Computed values

When tetragonal Rb₃PdH₅ in P4/mbm is calculated with r²SCAN, the energy separation ΔE to the next valence band is 0.44 eV.
When 3R-CuAlO₂ is calculated with r²SCAN, the energy separation ΔE to the next valence band is 0.97 eV.
We ran r2SCAN+rVV10 on monoclinic CsYP₂Se₅S₂ in C2 and found that its energy separation ΔE to the next valence band is 0.06 eV.
We ran r²SCAN on trigonal Ac₂H₂SeS in P3̄m1 and found that its energy separation ΔE to the next valence band is 0.09 eV.